First-principles data

formula  theory  remark  result
AlP(110)/AgAlS2(101) interface  r²SCAN+rVV10  -  work of separation per unit area 0.854 J/m²; shortest interfacial contact distance 2.35 angstrom; interface dipole potential step ΔV 0.270 eV
Pm-3m ScAl3(100) on Pnma BaCu2S2(100)  r²SCAN+rVV10  this method failed a lab check: work of separation  work of separation per unit area 2.16 J/m²
Cr(100)/PtSn2(110) interface  r²SCAN+rVV10  -  work of separation per unit area 2.31 J/m²; shortest interfacial contact distance 2.64 angstrom; contact potential difference Φ(Cr) − Φ(PtSn2) -0.80 eV
Ba5Sb4(100)/hexagonal BN(0001) interface  r²SCAN+rVV10  -  work of separation per unit area 0.24 J/m²; shortest interfacial contact distance 3.56 angstrom; interface dipole potential step ΔV 0.58 eV
BP(110) (zinc blende structure)–NiAl(110) interface  r²SCAN+rVV10  this method failed its lab check  interface separation energy 2.09 J/m²; W_adh (upper limit 2 × metal surface energy) 2.09 J/m²; wetting angle 87 degrees
Ge(111)/CrGeTe3(0001) interface  r²SCAN+rVV10  -  work of separation per unit area 0.616 J/m²; shortest interfacial contact distance 3.31 angstrom; interface dipole potential step ΔV 0.417 eV
Pb2O3(10-1)/rhombohedral CuAlO2(01-12) interface  r²SCAN+rVV10  -  work of separation per unit area 1.23 J/m²; shortest interfacial contact distance 1.88 angstrom; interface dipole potential step ΔV -0.15 eV
TiAl(110)/ScS(100) interface  r²SCAN+rVV10  -  work of separation per unit area 1.46 J/m²; shortest interfacial contact distance 2.54 angstrom; contact potential difference Φ(TiAl) − Φ(ScS) 1.36 eV
C(110) (diamond structure)–NiAl(110) interface  r²SCAN+rVV10  this method failed its lab check  interface separation energy 3.87 J/m²; W_adh (upper limit 2 × metal surface energy) 3.87 J/m²; wetting angle 20 degrees
PbSe(111)/WS2(0001) interface  r²SCAN+rVV10  -  work of separation per unit area 0.26 J/m²; shortest interfacial contact distance 3.26 angstrom; interface dipole potential step ΔV -0.44 eV
BaZrO3(100)/monoclinic Ga2O3(100) interface  r²SCAN+rVV10  -  work of separation per unit area 1.85 J/m²; shortest interfacial contact distance 2.02 angstrom; interface dipole potential step ΔV -1.43 eV
Ti2AlN(0001)/ZnAs2(010) interface  r²SCAN+rVV10  this method failed a lab check: work of separation  work of separation per unit area 3.47 J/m²